{"compound": "BaBiSe3", "space_group": "P-1, No. 2", "system": "substitutional Te on the Se site (5-fold site), 1 in every 18 substituted", "method": "PET-OMat-S (machine-learned potential)", "substitutional energy [eV]": 0.49}
{"compound": "gamma-zinc chloride", "method": "r2SCAN+rVV10", "average Bader charge of Zn [e]": 1.18, "average Bader charge of Cl [e]": -0.59}
{"compound": "Cs2KHTe2O8", "space_group": "C2/m, No. 12", "method": "G0W0+BSE", "binding energy E_b of the lowest-energy direct exciton [eV]": 2.463, "spectral position of the lowest-energy bright exciton [eV]": 5.036, "n at 589 nm including e–h interaction": 1.606}
{"compound": "MgTaN2", "space_group": "I41/amd", "system": "(101) surface, 7.7 Å film", "method": "rev-vdW-DF2", "remark": "doubtful: it includes the strain energy of another functional's geometry", "surface energy γ [J/m²]": 2.56}
{"compound": "Sc3ZrGe2C2", "space_group": "P3m1, No. 156", "system": "substitutional Mg on the Sc site (site 1 of 3), 1 in every 12 substituted", "method": "HSE06 hybrid DFT", "remark": "doubtful", "substitutional energy [eV]": 2.29}
{"compound": "AgAl3As2Te2", "space_group": "P-4m2, No. 115", "method": "r2SCAN and r2SCAN+rVV10", "high-frequency dielectric constant ε_∞": 8.00, "ε_0 − ε_∞": 1.80, "refractive index (RI)": 2.83, "birefringence Δn": 0.072, "reflectivity below the band gap": 0.228, "optical polarizability [Å³ per formula unit]": 35.1}
{"compound": "AgTi(SO4)2", "space_group": "C2/m, No. 12", "method": "r2SCAN+U shifted to the HSE06 gap", "index of refraction at 589 nm along a principal axis tilted 7° from b": 1.74, "refractive index at 38° from [001] at a wavelength of 589 nm": 1.75, "refractive index at 589 nm for light polarized at 39° to a": 1.75}
{"compound": "Sr2LaSbO6", "space_group": "P2_1/c, No. 14", "system": "300 K", "method": "r2SCAN meta-GGA", "frequency below which phonons contribute 50% of κ_L [1/cm]": 53, "frequency below which phonons contribute 90% of κ_L [1/cm]": 173}
{"compound": "V2Fe4GeSi", "space_group": "P4/mmm", "method": "r2SCAN meta-GGA", "calculated band gap [eV]": 0.00}
{"compound": "Y2CuSi3", "space_group": "Fmmm", "method": "r2SCAN meta-GGA", "L* value": 79, "CIELAB a*": -3, "CIELAB b* (+ yellow, − blue)": 11, "C*_ab": 11}
{"compound": "CsNaS", "space_group": "P4/nmm, No. 129", "method": "r2SCAN+rVV10 shifted to the HSE06 gap", "static refractive index n(0)": 1.91, "high-frequency dielectric constant ε_∞": 3.65, "n at 589 nm": 1.98, "birefringence Δn at long wavelengths": 0.015, "Δn(589 nm)": 0.015, "V_d": 19}
{"compound": "La2YSi2 (0 0 1)", "space_group": "P4/mbm, No. 127", "system": "terminated by 2 La over YSi2 and, on the other side, terminated by YSi2 over 2 La", "method": "r2SCAN meta-GGA", "mean surface energy γ [J/m²]": 1.21, "mean tensile surface stress τ (in-plane average) [N/m]": 1.7}
{"compound": "EuB8O11(OH)4", "space_group": "P2_1, No. 4", "method": "r2SCAN meta-GGA", "magnetic moment at the Eu site [μB]": 6.81}
{"compound": "Lu5Ge3C", "space_group": "P6_3/mcm, No. 193", "method": "r2SCAN meta-GGA", "reflectivity at 450 nm [%]": 48, "reflectivity at 550 nm [%]": 43, "reflectivity at 633 nm [%]": 40, "reflectivity at 650 nm [%]": 40}
{"compound": "Sr2InO4", "space_group": "I4/mmm, No. 139", "method": "DFT (PBEsol)", "lowest ω_opt(Γ) (< 0 if imaginary) [1/cm]": 25.49}
{"compound": "Sr2CdGeN", "space_group": "P2_1/m, No. 11", "method": "PET-OMat-S (machine-learned potential)", "Hill shear modulus [GPa]": 22.21, "Hill Young's modulus E_H [GPa]": 56.59, "isotropic Poisson ratio (VRH)": 0.274, "longitudinal wave velocity of the polycrystalline aggregate [km/s]": 3.841, "polycrystalline shear wave velocity [km/s]": 2.143, "Debye characteristic temperature from elastic data [K]": 240.7}
{"compound": "RbYS2 (0001)", "space_group": "R-3m, No. 166", "system": "terminated by a half layer of Rb over S, from the bulk band edges", "method": "r2SCAN+rVV10", "surface electron affinity (EA) [eV]": -0.77}
{"compound": "CaMg3O4", "space_group": "Cmmm, No. 65", "system": "free holes", "method": "HSE06+SOC", "Seebeck coefficient S at room temperature and doping concentration 1e+18 cm⁻³ [uV/K]": 588, "Seebeck coefficient S at room temperature and doping concentration 1e+19 cm⁻³ [uV/K]": 392, "Seebeck coefficient S at room temperature and doping concentration 1e+20 cm⁻³ [uV/K]": 215, "Seebeck coefficient S at room temperature and doping concentration 1e+21 cm⁻³ [uV/K]": 104}
{"compound": "Mg2W3O8", "space_group": "P63mc", "system": "(10-10) surface", "method": "r2SCAN meta-GGA", "surface energy γ [J/m²]": 2.34}
{"compound": "HfNb3N4", "space_group": "Pmm2, No. 25", "method": "DFT (PBEsol)", "remark": "without LO-TO splitting", "ω_max(Γ) [1/cm]": 656}
{"compound": "Sr5InGe2 (1 1 2)", "space_group": "I4/mcm, No. 140", "system": "terminated by 2 Sr over Sr", "method": "r2SCAN meta-GGA", "E_vac − E_F [eV]": 2.22}
{"compound": "WMo2", "space_group": "P4/mmm", "system": "on the lattice of TaMo2", "method": "HSE06 hybrid DFT", "DOS within ~0.2 eV of E_F [states/eV per atom]": 0.393}
{"compound": "ordered Ga0.4Sc0.6N", "space_group": "C2/m, No. 12", "system": "+3% (010) biaxial strain, out-of-plane dimension fixed", "method": "DFT (PBEsol)", "reciprocal of the direction-averaged inverse hole effective mass [m_0]": 0.445, "mean biaxial stress (tension positive) [GPa]": 12.73}
{"compound": "NaEuAsS4 (1 2 0)", "space_group": "Ama2, No. 40", "system": "terminated by a half layer of S over a half layer of EuS2, a half layer of S and As", "method": "r2SCAN meta-GGA", "surface energy γ [J/m²]": 0.33}